DFT results

compound  space group  system  functional  D(E) averaged from about 0.2 eV below to about 0.2 eV above EF [states/eV per atom]
ScTiV2P2  I4mm  lattice fixed to that of ScZrV2P2  OFR2  0.417